crystal	symmetry	system	functional	remark	result
Ba2RhCuZn6	Fm-3m	-	r2SCAN	-	interband ε2 (3 eV) 11; interband ε2 (5 eV) 6.2
Sc4Mg5	I4/mmm	-	r2SCAN	-	electrons per atom (filled shells, Sc 3d) 2.1; band centre from the Fermi level (filled shells, Sc 3d) -0.86 eV
RbLaSeS	R3m	-	r²SCAN+rVV10	-	rms displacement along one axis at 298 K (Rb) 0.131 Å; rms displacement along one axis at 298 K (La) 0.094 Å; rms displacement along one axis at 298 K (Se) 0.103 Å; rms displacement along one axis at 298 K (S) 0.104 Å
Mg4N2S	Cmcm	-	r2SCAN	-	bulk over shear modulus 1.71; longitudinal sound speed 8.08 km/s; transverse sound speed 4.63 km/s; mean sound speed 5.15 km/s; Debye temperature 647 K; minimum lattice thermal conductivity 1.7 W/(m K)
PdSe6Cl2	P2_1/c	-	r²SCAN+rVV10	-	elastic constant (C46) -1.5 GPa
Y5MgZn4	P4/mmm	-	r2SCAN	-	states at the Fermi level 0.97 per eV per atom
CaAg2SiSe4	I222	-	TASK	-	theoretical band gap 1.2 eV
ScWFe	Imma	-	r2SCAN	-	energy of formation 0.0 eV/atom
Sr3W2O9	C2/c	vanadium-for-W substitution	DD-RSH-CAM	-	transition level above valence band (0/-1) 2.29 eV; transition level below conduction band (0/-1) 3.16 eV; transition level above valence band (-1/-2) 3.28 eV; transition level below conduction band (-1/-2) 2.18 eV
Y2Co3Al	R-3m	-	HSE06	-	density of states within about 0.4 eV of the Fermi level 0.371 states/eV per atom; highest zone-centre vibration of the computed cell 377.9 cm⁻¹
MgAlCrS4	Imma	at 300 kelvin	r2SCAN	-	lattice thermal conductivity (a) 13 W/(m K); lattice thermal conductivity (b) 16 W/(m K); lattice thermal conductivity (c) 14 W/(m K)
Ta4CuC	C2/m	-	r2SCAN	-	energy of formation -0.3 eV/atom
RaCuFeCmO5	P4mm	-	r²SCAN+U	-	electron mass (in the ab plane) 0.69 m_e
Sr2Bi2O2Se3	C2/m	Sr-site vacancy, optimal growth conditions for forming the defect	r²SCAN with HSE06 band edges	further charges may be stable	formation energy with Fermi level at valence band top (charge +2) 2.45 eV; formation energy with Fermi level at valence band top (charge +1) 3.33 eV; formation energy with Fermi level at valence band top (charge 0) 2.42 eV; formation energy with Fermi level at valence band top (charge -2) 2.57 eV
cubic Y2O3	-	complex formed by a Si-for-Y substitution and a N-for-O substitution	HSE06	N_O–Si_Y(+5) has rearranged away from the named sites; N_O–Si_Y(+5) may not be converged	net spin moment (charge +5) 1 μB
V3Pd on Si(110)	-	-	r²SCAN with HSE06 band edges	this method failed its lab check	electron barrier 0.45 eV; hole barrier 0.67 eV